Computed values

- AlGaP2 (space group P-4m2): DFT (LDA) volume of the unit cell 80.14 Å³, number of atoms in the cell 4
- In₃Ni₂Zr (space group #191): r2SCAN+rVV10 volume of the unit cell (6 atoms) 108.9 Å³